Calculated properties

According to mBEEF, HfCa6Se2S6 in Fm-3m has a volume of the unit cell (Z = 4) of 1540 Å³.
According to MACE-MPA-0 (machine-learned potential), AlRhPtRu in F-43m has a volume of the unit cell of 231.1 Å³ and a number of atoms in the cell of 16.
According to GGA-PBEsol, GaAuMn in P6_3/mmc has a unit cell volume of 91.18 Å³ and a number of formula units Z of 2.
At the r2SCAN+rVV10 level, ThSiS in I4/mmm shows a volume of the unit cell (Z = 4) of 260.9 Å³ and a volume per atom of 21.74 Å³.
At the HSE06 hybrid DFT level, Cu6AgPt in P4/mmm shows a cell volume V (Z = 1) of 104.9 Å³.
According to r2SCAN meta-GGA, LiAuAs in F-43m has a unit-cell volume of 218.8 Å³, a number of formula units Z of 4 and a volume per atom of 18.23 Å³.
According to TPSS, MoTiN2 in P-6m2 has a unit cell volume (4 atoms) of 46.02 Å³.
According to r2SCAN+SOC, Ti2N in P-3m1 has a volume of the unit cell of 37.03 Å³ and a number of atoms in the cell of 3.
According to GGA-PBE, barium monosilicide (BaSi) in I4_1/amd has a cell volume V (16 atoms) of 513.1 Å³.
According to r2SCAN+D4, TiTe5 in Cmcm has a unit cell volume of 776.2 Å³ and a number of formula units Z of 4.
At the PBE+D3(BJ) level, GaScSe2Te in R3m shows a unit-cell volume (hexagonal axes) of 363.5 Å³ and a number of formula units Z of 3.
At the r2SCAN meta-GGA level, Co4AlN5 in I-4 shows a conventional cell volume (Z = 2) of 199.2 Å³.
At the MS2 level, SnTl2SeTe in P2_1/m shows a unit cell volume (Z = 2) of 323.8 Å³.
According to r2SCAN+U, wolframite-type manganese molybdate in P2/c has a unit cell volume of 137.3 Å³ and a number of atoms in the cell of 12.
At the MACE-MPA-0+D3(BJ) (machine-learned potential) level, ordered Ba0.5Sr0.5HfO3 in R3m (remark: doubtful) shows a cell volume V (hexagonal axes, 30 atoms) of 429.3 Å³.
According to r2SCAN+rVV10, molybdenum diphosphide (MoP2) in Cmc2_1 has a unit cell volume of 175.9 Å³ and a number of atoms in the cell of 12.
According to PET-OMAD-S (machine-learned potential), scheelite-type calcium tungstate has a volume of the conventional unit cell (24 atoms) of 307.3 Å³.
According to r2SCAN meta-GGA, bismuth vanadate (BiVO4) in Ama2 has a conventional cell volume (24 atoms) of 427.2 Å³.
According to GGA-PBEsol, InAg3 in P-3m1 has a conventional cell volume of 72.74 Å³, a number of formula units Z of 1 and a volume per atom of 18.18 Å³.
At the SevenNet-0 (machine-learned potential) level, WTa2Si6 in C222 shows a volume of the unit cell (18 atoms) of 258.0 Å³ and a volume per atom of 14.33 Å³.
At the PBE+D3(BJ) level, Sn5O6 in P2_1/c shows a volume of the unit cell (Z = 2) of 384.2 Å³.
According to r2SCAN meta-GGA, AlCoCe in C2/m has a unit-cell volume of 221.0 Å³ and a number of atoms in the cell of 12.
According to MACE-MPA-0 (machine-learned potential), CaSrO2 in P-6m2 has a volume of the unit cell of 63.71 Å³ and a number of formula units Z of 1.
According to GGA-PBEsol, Hg2CuTi-type CoTi2Si has a unit cell volume of 210.1 Å³ and a number of atoms in the cell of 16.
At the r2SCAN+rVV10 level, γ-aluminum oxyhydroxide in Cmc2_1 shows a unit cell volume of 126.7 Å³ and a number of atoms in the cell of 16.
At the r2SCAN+rVV10 level, TaGeSi in Fdd2 shows a conventional cell volume of 366.6 Å³ and a number of formula units Z of 8.
According to r2SCAN meta-GGA, C15 Mg2La has a volume of the conventional unit cell (24 atoms) of 677.6 Å³ and a volume per atom of 28.23 Å³.
According to DFT-LDA, TiHf3C2N2 in Cmmm has a unit cell volume of 177.7 Å³ and a number of formula units Z of 2.
At the DFT-LDA level, In2LaO4I in P4/mmm shows a unit cell volume of 139.7 Å³ and a number of formula units Z of 1.
According to SCAN, rock-salt titanium nitride has a volume of the unit cell of 76.01 Å³, a number of formula units Z of 4 and a volume per atom of 9.501 Å³.
According to GGA-PBE, FeRuBi2O6 in R3 has a unit cell volume (hexagonal axes, Z = 3) of 384.2 Å³.
According to PET-OMAD-S (machine-learned potential), GST124 (GeSb2Te4) in I-4m2 has a unit cell volume (14 atoms) of 427.8 Å³.